r2SCAN+U+rVV10 gives Mn5O12Ti (C2/m, No. 12) a formation energy of -1.99 eV per atom.
r2SCAN+rVV10 gives Ag3InCl8 (C2/m) a plasma frequency of 1.34 eV, a rms Fermi velocity of 1.89 ×10⁵ m/s, a resistivity times mean free path of 54.1 ×10⁻¹⁶ Ω m², a lowest plasma frequency of 0.37 eV, a highest plasma frequency of 1.69 eV and a resistivity times mean free path along best axis of 33.8 ×10⁻¹⁶ Ω m².
r2SCAN meta-GGA predicts that F12PtRb2Zn3 (R-3m, No. 166) has a mean Bader basin volume (Rb) of 29.5 Å³, a mean Bader basin volume (Zn) of 8.6 Å³, a mean Bader basin volume (Pt) of 12.4 Å³ and a mean Bader basin volume (F) of 15.0 Å³.
HSE06 hybrid DFT predicts that InSbSn (P3m1, No. 156) (+1.5% [0001] uniaxial strain, lateral dimensions fixed) has a computed band gap of 0.00 eV.
r2SCAN+rVV10 predicts that Cl4CsHg2 (P-1, No. 2) has an energy above hull of 58 meV/atom, a cohesive energy of 2.30 eV/atom, a density of 5.29 g/cm³ and a formation energy with spin-orbit coupling of -1.222 eV/atom.
r2SCAN meta-GGA predicts that zinc on the gallium site in GaSbZr4 (P4/mcc, No. 124) (1/4 substitution) has a density of states within about 0.4 eV of the Fermi level of 0.687 states/eV per atom.
r2SCAN meta-GGA gives InY7 (Fm-3m, No. 225) a states at the Fermi level of 0.62 per eV per atom.
r2SCAN meta-GGA gives Ga12Hf (Im-3, No. 204) a permittivity at 633 nm (ε1) of -37 and a permittivity at 633 nm (ε2) of 39.
r2SCAN meta-GGA predicts that As4Mg (P4_12_12, No. 92) (temperature: 600 K) has a frequency below which heat is carried (50%) of 43 cm-1 and a frequency below which heat is carried (90%) of 76 cm-1.
r2SCAN meta-GGA gives AgInGeS4 (I-4) an energy above hull of 0.0 meV/atom, a cohesive energy of 3.50 eV/atom and a density of 4.28 g/cm³.
r2SCAN + SOC predicts that holes in Bi4GeTe7 (P-3m1, No. 164) (remark: The undoped crystal's own electrons and holes change the coefficient by 10 μV/K or more up to 10¹⁹ per cm³ at 300 K, up to 10²⁰ at 600 K and up to 10²⁰ at 900 K, and the second set's often at heavier doping and lower temperature too. Those values hang on the gap, and on giving electrons and holes the same relaxation time. r2SCAN can close a real gap. HSE06 gives these bands a gap of 0.01 eV) has a Seebeck coefficient at 300 K (doping 1e+18 per cm³) of 50 μV/K, a Seebeck coefficient at 300 K (doping 1e+19 per cm³) of 196 μV/K and a Seebeck coefficient at 300 K (doping 1e+20 per cm³) of 123 μV/K.
r2SCAN meta-GGA predicts that RbZn(HSeO3)2Br (P2/c) has a distance to the next valence band of 0.09 eV.